Computed values

## Se in P3121
CHGNet 0.3.0+D3(BJ) (machine-learned potential) results
conventional cell volume (3 atoms): 80.37 Å³

## B31 nickel monosilicide
revTPSS results
cell volume V (8 atoms): 93.44 Å³
volume per atom: 11.68 Å³

## Al8Ni2PtRu in C2
revPBE results
cell volume (24 atoms): 370.1 Å³
volume per atom: 15.42 Å³

## Cd3Pd2 in P-3m1
r2SCAN+rVV10 results
cell volume V (Z = 1): 96.46 Å³

## Co3VTa3 in P6/mmm
r2SCAN meta-GGA results
unit cell volume (14 atoms): 190.7 Å³

## NbCo5 in Cmmm
r2SCAN meta-GGA results
conventional cell volume (Z = 2): 140.4 Å³

## PtAg3 in Pm-3m
DFT-LDA results
unit cell volume (Z = 1): 62.61 Å³
volume per atom: 15.65 Å³

## C9H9ClCuN5 in P-1
r2SCAN+rVV10 results
conventional cell volume (Z = 2): 504.5 Å³

## lithium cobaltate in C2
r2SCAN meta-GGA results
unit cell volume: 318.4 Å³
number of atoms in the cell: 40

## SnHf3Sr4O12 in P-1
r2SCAN meta-GGA results
volume of the conventional unit cell: 271.0 Å³
number of atoms in the cell: 20

## K2MoAs2 in R-3
r2SCAN meta-GGA results
unit cell volume (hexagonal axes, Z = 9): 1251 Å³

## Ni2GeTe in P3m1
r2SCAN meta-GGA results
unit cell volume: 562.2 Å³
number of formula units Z: 8
volume per atom: 17.57 Å³

## CuScS2 in P3m1
DFT (PBEsol) results
volume of the unit cell: 70.25 Å³
number of atoms in the cell: 4

## Au2Y in I4/mmm
DFT (PBE) results
volume of the conventional unit cell (6 atoms): 127.6 Å³
volume per atom: 21.27 Å³

## Sn2Zr2S7Se in Cm
r2SCAN meta-GGA results
unit cell volume: 582.8 Å³
number of formula units Z: 2
volume per atom: 24.28 Å³

## GaAlIn2Se4 in P1
DFT (PBEsol) results
unit-cell volume: 206.6 Å³
number of atoms in the cell: 8

## LuScAl2O6 in P4/mmm
PBEsol+U results
unit cell volume (10 atoms): 95.28 Å³

## ZnCdH2F2 in Cmmm
PET-MAD-S 1.6+D3(BJ) (machine-learned potential) results
unit cell volume (12 atoms): 137.4 Å³

## WZrN2 in P-6
r2SCAN meta-GGA results
unit-cell volume (12 atoms): 141.2 Å³
volume per atom: 11.76 Å³

## Ti3HfP4 in Pm-3m
DFT-LDA results
cell volume V: 123.4 Å³
number of formula units Z: 1

## MnCs2Te2 in Ibam
MACE-MPA-0 (machine-learned potential) results
cell volume V (Z = 4): 897.1 Å³
volume per atom: 44.86 Å³

## B6N5Sb in P-62m
GFN1-xTB (tight binding) results
unit-cell volume (Z = 1): 122.5 Å³
volume per atom: 10.21 Å³

## AlZnAg6 in P-6m2
r2SCAN meta-GGA results
conventional cell volume (8 atoms): 132.2 Å³
volume per atom: 16.53 Å³

## C16H14N3O4Re in P2_1
r2SCAN+rVV10 results
unit-cell volume (Z = 2): 808.6 Å³

## Y4FeGe8 in Pmm2
r2SCAN meta-GGA results
volume of the unit cell: 266.6 Å³
number of formula units Z: 1

## GaIn2Mg3Ca3 in P-62m
HSE06 hybrid DFT results
volume of the conventional unit cell (9 atoms): 240.3 Å³

## Rh4CaLiB4 in F222
r2SCAN meta-GGA results
volume of the unit cell (Z = 4): 556.8 Å³

## Co2BaAs2 in I4/mmm
DFT (PBEsol) results
unit cell volume (10 atoms): 186.8 Å³

## B2 RhAl in Pm-3m
DFT (PBEsol) results
unit-cell volume (2 atoms): 26.27 Å³

## rock salt zinc(II) oxide in Fm-3m
PBE+D3(BJ) results
cell volume V: 79.63 Å³
number of atoms in the cell: 8

## NiPt3 in I4/mmm
PET-OMat-S (machine-learned potential) results
unit cell volume: 116.2 Å³
number of atoms in the cell: 8

## VTaMnGe in F-43m
DFT-LDA results
unit cell volume: 214.9 Å³
number of formula units Z: 4